{"compound": "Ba3BiSb2O9", "space_group": "P-3m1", "method": "r2SCAN meta-GGA", "interband ε2 (0.5 eV)": 0.00, "interband ε2 (0.75 eV)": 0.11, "interband ε2 (1 eV)": 1.1, "interband ε2 (1.25 eV)": 2.0, "interband ε2 (1.5 eV)": 2.9, "interband ε2 (2 eV)": 1.4}
{"compound": "Pd2Pt3Ga2", "space_group": "C2/m, No. 12", "method": "r2SCAN meta-GGA", "interband ε2 (3 eV)": 10, "interband ε2 (5 eV)": 6.6}
{"compound": "La6SnS5", "space_group": "C2/m, No. 12", "method": "r²SCAN+rVV10", "interband ε2 (0.5 eV)": 39, "interband ε2 (0.75 eV)": 12, "interband ε2 (1 eV)": 5.4, "interband ε2 (1.25 eV)": 3.5, "interband ε2 (1.5 eV)": 5.6, "interband ε2 (2 eV)": 6.4}
{"compound": "Ca4LaAg5", "space_group": "P4/mmm, No. 123", "method": "r2SCAN meta-GGA", "interband ε2 (3 eV)": 4.8, "interband ε2 (5 eV)": 3.4}
{"compound": "Sc4MgCu2Au", "space_group": "R-3m, No. 166", "method": "r2SCAN meta-GGA", "interband ε2 (0.5 eV)": 71, "interband ε2 (0.75 eV)": 38, "interband ε2 (1 eV)": 23, "interband ε2 (1.25 eV)": 18, "interband ε2 (1.5 eV)": 13, "interband ε2 (2 eV)": 12}
{"compound": "In4Ga2Bi", "space_group": "Cmmm, No. 65", "method": "r2SCAN meta-GGA", "interband ε2 (0.5 eV)": 138, "interband ε2 (0.75 eV)": 88, "interband ε2 (1 eV)": 56, "interband ε2 (1.25 eV)": 52, "interband ε2 (1.5 eV)": 46, "interband ε2 (2 eV)": 30}
{"compound": "TiNb2Pd", "space_group": "F-43m, No. 216", "method": "r2SCAN meta-GGA", "interband ε2 (0.5 eV)": 101, "interband ε2 (0.75 eV)": 95, "interband ε2 (1 eV)": 79, "interband ε2 (1.25 eV)": 62, "interband ε2 (1.5 eV)": 59, "interband ε2 (2 eV)": 51}
{"compound": "MoRuRhIr", "space_group": "Pmmm", "method": "r2SCAN meta-GGA", "interband ε2 (0.5 eV)": 72, "interband ε2 (0.75 eV)": 100, "interband ε2 (1 eV)": 77, "interband ε2 (1.25 eV)": 75, "interband ε2 (1.5 eV)": 65, "interband ε2 (2 eV)": 47}
{"compound": "YCr2Si2", "space_group": "I4/mmm, No. 139", "method": "r2SCAN meta-GGA", "interband ε2 (0.5 eV)": 8.8, "interband ε2 (0.75 eV)": 27, "interband ε2 (1 eV)": 24, "interband ε2 (1.25 eV)": 16, "interband ε2 (1.5 eV)": 12, "interband ε2 (2 eV)": 28}
{"compound": "RhPtAl", "space_group": "I4mm, No. 107", "method": "r2SCAN meta-GGA", "interband ε2 (0.5 eV)": 45, "interband ε2 (0.75 eV)": 39, "interband ε2 (1 eV)": 32, "interband ε2 (1.25 eV)": 29, "interband ε2 (1.5 eV)": 22, "interband ε2 (2 eV)": 15}
{"compound": "Ba3Ni2P4", "space_group": "C2/m, No. 12", "method": "r2SCAN meta-GGA", "interband ε2 (0.5 eV)": 23, "interband ε2 (0.75 eV)": 16, "interband ε2 (1 eV)": 11, "interband ε2 (1.25 eV)": 8.4, "interband ε2 (1.5 eV)": 7.9, "interband ε2 (2 eV)": 7.0}
{"compound": "Rh2PdZn9", "space_group": "P4/mmm, No. 123", "method": "r2SCAN meta-GGA", "interband ε2 (0.5 eV)": 101, "interband ε2 (0.75 eV)": 64, "interband ε2 (1 eV)": 28, "interband ε2 (1.25 eV)": 17, "interband ε2 (1.5 eV)": 9.0, "interband ε2 (2 eV)": 6.6}
{"compound": "ZrRhB4", "space_group": "Pbam, No. 55", "method": "r2SCAN meta-GGA", "interband ε2 (3 eV)": 14, "interband ε2 (5 eV)": 9.1}
{"compound": "Hf2IrB2", "space_group": "P4/mbm, No. 127", "method": "r2SCAN meta-GGA", "interband ε2 (3 eV)": 14, "interband ε2 (5 eV)": 11}
{"compound": "Ca3Pt2", "space_group": "R-3", "method": "r2SCAN meta-GGA", "interband ε2 (3 eV)": 8.2, "interband ε2 (5 eV)": 5.1}
{"compound": "Hf5Sn3Ge", "space_group": "P6_3/mcm, No. 193", "method": "r2SCAN meta-GGA", "interband ε2 (3 eV)": 15, "interband ε2 (5 eV)": 13}
{"compound": "Sr3BiSe4", "space_group": "I4/mmm", "method": "r²SCAN+rVV10", "interband ε2 (3 eV)": 0.98, "interband ε2 (5 eV)": 4.6}
{"compound": "NiCu2P", "space_group": "R3m, No. 160", "method": "r2SCAN meta-GGA", "interband ε2 (3 eV)": 9.4, "interband ε2 (5 eV)": 7.4}
{"compound": "Ba2Mg6PdGa", "space_group": "R-3m, No. 166", "method": "r2SCAN meta-GGA", "interband ε2 (0.5 eV)": 55, "interband ε2 (0.75 eV)": 39, "interband ε2 (1 eV)": 36, "interband ε2 (1.25 eV)": 31, "interband ε2 (1.5 eV)": 26, "interband ε2 (2 eV)": 21}
{"compound": "Sc4RuCu2In", "space_group": "R-3m", "method": "r2SCAN meta-GGA", "interband ε2 (0.5 eV)": 85, "interband ε2 (0.75 eV)": 50, "interband ε2 (1 eV)": 23, "interband ε2 (1.25 eV)": 13, "interband ε2 (1.5 eV)": 11, "interband ε2 (2 eV)": 14}
{"compound": "RbNi2F6", "space_group": "Fd-3m, No. 227", "method": "r²SCAN+U", "interband ε2 (0.5 eV)": 12, "interband ε2 (0.75 eV)": 3.5, "interband ε2 (1 eV)": 1.8, "interband ε2 (1.25 eV)": 0.40, "interband ε2 (1.5 eV)": 0.07, "interband ε2 (2 eV)": 0.32}
{"compound": "ScZrTiAl", "space_group": "P4/nmm", "method": "r2SCAN meta-GGA", "interband ε2 (3 eV)": 13, "interband ε2 (5 eV)": 6.2}
{"compound": "MgCo6P4", "space_group": "P-6m2", "method": "r2SCAN meta-GGA", "interband ε2 (0.5 eV)": 32, "interband ε2 (0.75 eV)": 29, "interband ε2 (1 eV)": 32, "interband ε2 (1.25 eV)": 30, "interband ε2 (1.5 eV)": 23, "interband ε2 (2 eV)": 21}
{"compound": "AgCdSb", "space_group": "F-43m, No. 216", "method": "r²SCAN+rVV10", "interband ε2 (0.5 eV)": 0.70, "interband ε2 (0.75 eV)": 0.81, "interband ε2 (1 eV)": 4.3, "interband ε2 (1.25 eV)": 9.8, "interband ε2 (1.5 eV)": 17, "interband ε2 (2 eV)": 24}